Q: What does DFT-r2SCAN give for NbNi6As in Pm-3m?
A: The unit-cell volume (32 atoms) is 373.4 Å³ and the volume per atom is 11.67 Å³.

Task: estimate the DFT-PBEsol result for AgLiIn₂Se₄ in I4̄.
Answer: unit-cell volume 424.6 Å³ and number of formula units Z 2

Q: What does DFT-HSE06 give for Pb2Cd2SSe3 in Cm?
A: The unit-cell volume is 405.4 Å³ and the number of formula units Z is 2.

Q: What does DFT-PBEsol give for LaTiPd₂Zn in I4̄m2?
A: The unit-cell volume is 192.2 Å³ and the number of atoms in the cell is 10.

Task: estimate the r2SCAN+rVV10 result for RhCu in P4/mmm.
Answer: unit-cell volume 25.56 Å³ and number of formula units Z 1

Q: What does CHGNet 0.3.0 (machine-learned potential) give for Co₅CuAl₄ in P4/mmm?
A: The unit-cell volume is 115.8 Å³, the number of atoms in the cell is 10 and the volume per atom is 11.58 Å³.

Q: What does DFT-r2SCAN give for Ga2Al4S9 in Cc?
A: The unit-cell volume is 1316 Å³ and the number of atoms in the cell is 60.

Q: What does rev-vdW-DF2 give for As₃TeS₂ in P3̄m1?
A: The unit-cell volume (Z = 2) is 273.1 Å³.

Task: estimate the DFT (LDA) result for NiAs-type TiAs in P63/mmc.
Answer: unit-cell volume (Z = 2) 66.77 Å³ and volume per atom 16.69 Å³

Q: What does DFT-r2SCAN give for BaMgTeSe in Pm?
A: The unit-cell volume (Z = 2) is 251.5 Å³ and the volume per atom is 31.44 Å³.

Task: estimate the DFT-HSE06 result for ordered Hf₀.₅Ti₀.₅O₂ in Cmmm.
Answer: unit-cell volume (12 atoms) 135.9 Å³

Q: What does MACE-MPA-0 (machine-learned potential) give for NaBa₂O₆Cl in Fm3̄m?
A: The unit-cell volume (40 atoms) is 619.7 Å³.

Task: estimate the r2SCAN+SOC result for ScLaAgCu in F4̄3m.
Answer: unit-cell volume 361.5 Å³ and number of formula units Z 4

Task: estimate the DFT-PBE result for ordered Mg₀.₇₅Cd₀.₂₅GeO₂ in Pm.
Answer: unit-cell volume 241.9 Å³ and number of atoms in the cell 16

Q: What does DFT-PBE give for YScInAlO₆ in R3?
A: The unit-cell volume (hexagonal axes, Z = 3) is 361.1 Å³.

Q: What does SevenNet-0 (machine-learned potential) give for PtNiGeSi in Pmc21?
A: The unit-cell volume (Z = 2) is 115.9 Å³ and the volume per atom is 14.49 Å³.